Ba2 S4 Sn1 (P21/c, No. 14) / r²SCAN+rVV10 / rms displacement at 298 K (S, a) 0.137 Å / rms displacement at 298 K (S, b) 0.131 Å / rms displacement at 298 K (S, c) 0.121 Å
I3 La1 (Cmcm, No. 63) / r²SCAN+rVV10 / rms displacement at 298 K (La, a) 0.097 Å / rms displacement at 298 K (La, b) 0.140 Å / rms displacement at 298 K (La, c) 0.116 Å / rms displacement at 298 K (I, a) 0.125 Å / rms displacement at 298 K (I, b) 0.134 Å / rms displacement at 298 K (I, c) 0.126 Å
La1 N1 O1 Sr1 (Pmma, No. 51) / DFT-r2SCAN / rms displacement at 298 K (Sr, a) 0.080 Å / rms displacement at 298 K (Sr, b) 0.087 Å / rms displacement at 298 K (Sr, c) 0.094 Å / rms displacement at 298 K (La, a) 0.077 Å / rms displacement at 298 K (La, b) 0.082 Å / rms displacement at 298 K (La, c) 0.090 Å
N2 S1 Te2 Y4 (C2/m, No. 12) / DFT-r2SCAN / rms displacement at 298 K (Te, a) 0.085 Å / rms displacement at 298 K (Te, b) 0.083 Å / rms displacement at 298 K (Te, c) 0.091 Å / rms displacement at 298 K (S, a) 0.093 Å / rms displacement at 298 K (S, b) 0.078 Å / rms displacement at 298 K (S, c) 0.081 Å
La1 O4 Ta1 (C2/c, No. 15) / DFT-r2SCAN / rms displacement at 298 K (O, a) 0.086 Å / rms displacement at 298 K (O, b) 0.083 Å / rms displacement at 298 K (O, c) 0.086 Å
Gd4 Ge1 O8 (Pnma, No. 62) / DFT-r2SCAN / rms displacement at 298 K (Gd, a) 0.079 Å / rms displacement at 298 K (Gd, b) 0.065 Å / rms displacement at 298 K (Gd, c) 0.068 Å / rms displacement at 298 K (Ge, a) 0.077 Å / rms displacement at 298 K (Ge, b) 0.066 Å / rms displacement at 298 K (Ge, c) 0.063 Å
MnO2 (I4/m) / r²SCAN+U / rms displacement at 298 K (Mn, c) 0.049 Å / rms displacement at 298 K (Mn, perpendicular to c) 0.060 Å / rms displacement at 298 K (O, c) 0.061 Å / rms displacement at 298 K (O, perpendicular to c) 0.073 Å
low-temperature libethenite (Cu2(PO4)(OH)) / DFT-r2SCAN / rms displacement at 298 K (Cu, a) 0.099 Å / rms displacement at 298 K (Cu, b) 0.116 Å / rms displacement at 298 K (Cu, c) 0.095 Å / rms displacement at 298 K (H, a) 0.192 Å / rms displacement at 298 K (H, b) 0.128 Å / rms displacement at 298 K (H, c) 0.165 Å
double perovskite Sr2GdSbO6 / DFT-r2SCAN / rms displacement at 298 K (Sb, a) 0.053 Å / rms displacement at 298 K (Sb, b) 0.053 Å / rms displacement at 298 K (Sb, c) 0.053 Å / rms displacement at 298 K (O, a) 0.089 Å / rms displacement at 298 K (O, b) 0.092 Å / rms displacement at 298 K (O, c) 0.091 Å
hexagonal GaTe (P63/mmc) / r²SCAN+rVV10 / rms displacement at 298 K (Ga, c) 0.131 Å / rms displacement at 298 K (Ga, perpendicular to c) 0.125 Å / rms displacement at 298 K (Te, c) 0.136 Å / rms displacement at 298 K (Te, perpendicular to c) 0.115 Å
As2 Ca1 O8 Zr1 (I-4m2, No. 119) / DFT-r2SCAN / rms displacement at 298 K (Ca, c) 0.065 Å / rms displacement at 298 K (Ca, perpendicular to c) 0.072 Å / rms displacement at 298 K (Zr, c) 0.054 Å / rms displacement at 298 K (Zr, perpendicular to c) 0.067 Å / rms displacement at 298 K (As, c) 0.052 Å / rms displacement at 298 K (As, perpendicular to c) 0.066 Å
Cu1 Ge1 P3 Si1 (Cm, No. 8) / DFT-r2SCAN / rms displacement at 298 K (Cu, a) 0.088 Å / rms displacement at 298 K (Cu, b) 0.092 Å / rms displacement at 298 K (Cu, c) 0.089 Å / rms displacement at 298 K (Ge, a) 0.077 Å / rms displacement at 298 K (Ge, b) 0.078 Å / rms displacement at 298 K (Ge, c) 0.077 Å
In1 Na5 S4 (P21/m, No. 11) / DFT-r2SCAN / rms displacement at 298 K (S, a) 0.134 Å / rms displacement at 298 K (S, b) 0.129 Å / rms displacement at 298 K (S, c) 0.131 Å
H8 Mg2 Na2 Ru1 (Pbam, No. 55) / DFT-r2SCAN / rms displacement at 298 K (Na, a) 0.121 Å / rms displacement at 298 K (Na, b) 0.117 Å / rms displacement at 298 K (Na, c) 0.177 Å / rms displacement at 298 K (Mg, a) 0.111 Å / rms displacement at 298 K (Mg, b) 0.091 Å / rms displacement at 298 K (Mg, c) 0.092 Å
Ca3MgS4 (P4/mmm) / DFT-r2SCAN / rms displacement at 298 K (Ca, c) 0.089 Å / rms displacement at 298 K (Ca, perpendicular to c) 0.085 Å / rms displacement at 298 K (Mg, c) 0.099 Å / rms displacement at 298 K (Mg, perpendicular to c) 0.193 Å / rms displacement at 298 K (S, c) 0.088 Å / rms displacement at 298 K (S, perpendicular to c) 0.099 Å
F1 In1 O5 Se2 (C2221, No. 20) / DFT-r2SCAN / rms displacement at 298 K (In, a) 0.101 Å / rms displacement at 298 K (In, b) 0.095 Å / rms displacement at 298 K (In, c) 0.084 Å / rms displacement at 298 K (Se, a) 0.098 Å / rms displacement at 298 K (Se, b) 0.102 Å / rms displacement at 298 K (Se, c) 0.098 Å